We ran r2SCAN on Fe2Pd7Cu2 (C2/m) and found that its dNN(Fe–Pd) is 2.51 Å and its dNN(Pd–Cu) is 2.53 Å. When Nb8N (#136) is calculated with r2SCAN, the dNN(Nb–N) is 2.09 Å and the dNN(Nb–Nb) is 2.76 Å.